r2SCAN predicts that Ga₂Pt₉Fe (P4/mmm) has a plasma frequency of 3.82 eV, a rms Fermi velocity of 3.65 ×10⁵ m/s, a resistivity times mean free path of 13.1 ×10⁻¹⁶ Ω m², a lowest plasma frequency of 3.47 eV, a highest plasma frequency of 3.99 eV and a resistivity times mean free path along best axis of 12.1 ×10⁻¹⁶ Ω m².
r2SCAN predicts that Rh₉FeTa₂ (P4/mmm) has a plasma frequency of 4.99 eV, a rms Fermi velocity of 4.69 ×10⁵ m/s, a resistivity times mean free path of 10.0 ×10⁻¹⁶ Ω m², a lowest plasma frequency of 4.24 eV, a highest plasma frequency of 5.32 eV and a resistivity times mean free path along best axis of 8.84 ×10⁻¹⁶ Ω m².
r2SCAN predicts that VFeRu2 (Fm-3m) has a plasma frequency of 3.82 eV, a rms Fermi velocity of 4.99 ×10⁵ m/s, a resistivity times mean free path of 18.0 ×10⁻¹⁶ Ω m² and a spin polarisation of current of -6 %.
r2SCAN predicts that Ca2LaScS4 (P2/m) has a plasma frequency of 3.83 eV, a rms Fermi velocity of 5.37 ×10⁵ m/s, a resistivity times mean free path of 18.9 ×10⁻¹⁶ Ω m², a lowest plasma frequency of 3.19 eV, a highest plasma frequency of 4.19 eV and a resistivity times mean free path along best axis of 16.2 ×10⁻¹⁶ Ω m².